Simulation summary

According to r2SCAN meta-GGA, PbS2Sn (R3m) has a bulk modulus B of 41 GPa.

According to r2SCAN meta-GGA, Al2S4Sr (Fddd) has a highest polar LO phonon frequency of 526 1/cm.

At the r²SCAN+rVV10 level, La6NiSb2 (P-62m) shows a total spin moment M_spin with spin–orbit coupling (SOC) of 0.93 μB per formula unit.

At the DD-r²SCANH level, As2Ba3BiNa3 (P-62m) (pressurized to 1.5 GPa) shows a calculated direct gap Eg,dir of 1.591 eV.

According to r²SCAN+rVV10, Au3SeF (P21/c) has an atomic volume of 18 Å³/atom.

According to r²SCAN+rVV10, P63/mmc BaAgSb(0001) on Fm-3m SrF2(111) has a work per unit area to separate the interface into two free surfaces of 0.263 J m-2, a smallest cross-interface atomic separation of 2.69 Å and an interface dipole of 0.521 eV.

According to r2SCAN meta-GGA, GeO16Sn7 (Immm) (remark: without LO-TO splitting) has a top zone-centre optical mode of 785 1/cm.

At the r2SCAN meta-GGA level, Au3O12Pd4Y (Im-3) shows a number of 4d electrons per yttrium atom in filled states of 1.0, an Y 4d-band center vs. EF (occupied states) of -4.45 eV, a number of 4d electrons per palladium atom in filled states of 8.2, a Pd 4d-band center vs. EF (occupied states) of -3.81 eV, a number of 5d electrons per gold atom in filled states of 8.8 and an Au 5d-band center vs. EF (occupied states) of -4.77 eV.

At the r2SCAN meta-GGA level, RhZn2 (Cmcm) shows a Rh 4d partial density of states at the Fermi level per eV per Rh atom of 0.27 and a Zn 3d partial density of states at the Fermi level per eV per Zn atom of 0.008.

At the r²SCAN+rVV10 level, La4RuSSe2 (P2/m) shows a principal component of the electric field gradient at the ruthenium site of 12.4 ×10²¹ V/m², a ruthenium electric field gradient (EFG) asymmetry parameter of 0.16, a magnitude of the Ru quadrupole coupling constant of 138 MHz, a frequency of the uppermost Ru NQR line of 41.2 MHz, a principal component of the electric field gradient at the sulfur site of -1.85 ×10²¹ V/m² and a sulfur electric field gradient (EFG) asymmetry parameter of 0.33.

At the DFT (PBEsol) level, Rh21NiPt2 (Immm) shows a formation energy per atom of 0.0 eV/atom.

According to r2SCAN meta-GGA, AlHf3In2PdPt2 (Amm2) has a number of 5d electrons per hafnium atom in filled states of 2.9, a Hf 5d-band center vs. EF (occupied states) of -3.00 eV, a number of 4d electrons per palladium atom in filled states of 9.2, a Pd 4d-band center vs. EF (occupied states) of -4.34 eV, a number of 5d electrons per platinum atom in filled states of 8.8 and a Pt 5d-band center vs. EF (occupied states) of -4.39 eV.

At the r2SCAN meta-GGA level, Fe3Rh2Ir3 (Pmmm) shows a bulk modulus B of 255 GPa.

According to HSE06 hybrid DFT, a neutral Rh antisite on the Ir site (Rh_Ir) in IrNb2Rh (P4/mmm) (cell size N_atoms = 32) has a near-Fermi-level density of states (DOS, window half-width ≈ 0.4 eV) of 0.671 states/eV per atom.

According to r2SCAN meta-GGA, InO7P2Rb (P21/c) (temp. 300 K) has a frequency ω at which the normalized cumulative κL of 100 nm grains reaches 50% of 55 1/cm.

At the r²SCAN+rVV10 level, Rb2PtAs2 (Cmcm) (at 300 K) shows a κ_lat of 0.61 W/mK, an isotopically pure lattice thermal conductivity of 0.61 W/mK, a lattice thermal conductivity at a crystallite size of 100 nm of 0.49 W/mK, a thermal diffusivity of the lattice of 0.45 mm²/s, a volumetric heat capacity at constant volume of 1.35 MJ/(m³ K) and a heat-capacity-weighted mean anharmonic linewidth relative to frequency (%) of 5.7.

At the r2SCAN meta-GGA level, PdSbTe (P213) shows a position of the reflectivity dip of 570 nm and a reflectance at the dip of 49 %.

According to r²SCAN with spin–orbit coupling, free carriers (electrons) in Ba4BiOSb (I4mm) (remark: The undoped crystal's own electrons and holes change the coefficient by 10 μV/K or more up to 10¹⁸ per cm³ at 900 K, and the second set's often at heavier doping and lower temperature too. Those values hang on the gap, and on giving electrons and holes the same relaxation time. r2SCAN usually makes a gap too narrow. HSE06 gives these bands a gap of 0.70 eV) has a max. power factor/τ (Seebeck magnitude ≥ 100 μV/K, T = 300 K) of 2.4 ×10¹⁰ W/(m K² s) and a max. power factor/τ (Seebeck magnitude ≥ 100 μV/K, T = 600 K) of 6.5 ×10¹⁰ W/(m K² s).

According to r2SCAN meta-GGA, AcPa2O6 (P-3m1) has a Pa–O nearest-neighbor distance of 2.19 Å and an Ac–O nearest-neighbor distance of 2.53 Å.

At the r²SCAN+rVV10 level, S5W2 (P3) shows a net spin moment of 0.0 μ_B/atom.

At the r²SCAN+U+rVV10 level, N2O6Ti (P-1) shows an atomic volume of 13 Å³/atom.

At the HSE06 with spin–orbit coupling level, Ba4Hf3S10 (I4/mmm) shows a conductivity-to-relaxation-time ratio (undoped, a direction, 900 K) of 0.0031 ×10¹⁸ per Ω m s.

According to r²SCAN+D3(BJ), CCl2La2 (P-3m1) has a calculated direct gap Eg,dir of 0.669 eV.

According to r2SCAN meta-GGA, O9YZr4 (P1) has a principal component of the electric field gradient at the yttrium site of 8.80 ×10²¹ V/m² and an yttrium electric field gradient (EFG) asymmetry parameter of 0.96.